r2SCAN+rVV10 with HSE06 band edges run on titanium trialuminide (101)/barium sulfide (100) contact (remark: this method failed a lab check: a barrier's change between two metals on one substrate) finished: n-SBH = 0.312 eV, p-SBH = 2.75 eV
r2SCAN+rVV10 with HSE06 band edges run on single-layer antimonene/ruthenium(11-20) interface (remark: the sheet didn't stay whole; this method failed a lab check: a barrier's change between two contacts, against spectra) finished: n-SBH = 1.00 eV, p-SBH = 0.467 eV
r2SCAN+rVV10 with HSE06 band edges run on Fm-3m Ag(110) on F-43m TiCoSb(110) (remark: this method failed a lab check: a barrier's change between two metals on one substrate) finished: n-SBH = 0.834 eV, p-SBH = 0.566 eV
r2SCAN with HSE06 band edges run on titanium monosilicide contact to silicon(111), with interfacial As (remark: this method failed its lab check) finished: n-SBH = 0.28 eV, p-SBH = 0.84 eV
r2SCAN with HSE06 band edges run on Mg on InAs(110) (remark: this method failed a lab check: a barrier's change between two contacts on one III–V crystal; this method failed a lab check: a barrier's change between two nitrides or other such compounds on Si or Ge) finished: n-SBH = -0.692 eV, p-SBH = 0.941 eV
r2SCAN with HSE06 band edges run on lead contact to AlGaN2(10-10) (remark: this method failed its lab check) finished: n-SBH = 2.17 eV, p-SBH = 2.02 eV
r2SCAN+rVV10 with HSE06 band edges run on lanthanum aluminate (10−10) (rhombohedral perovskite structure) covered by nickel(001) finished: n-SBH = 2.08 eV
r²SCAN run on Co_Ti at the TiC(111)/4H-SiC(0001) interface, 3.05×10¹⁴/cm² (remark: the cell has a built-in field; a lone dopant may differ; an idealized interface; this method failed its lab check on Si and Ge) finished: Schottky barrier height for electrons = 0.81 eV, hole Schottky barrier height = 1.79 eV